First-principles data

formula; space group; theory; La quadrupolar coupling magnitude [MHz]; maximum lanthanum nuclear quadrupole resonance (NQR) frequency [MHz]
LiLaS2; No. 14; r2SCAN meta-GGA; 20.7; 3.99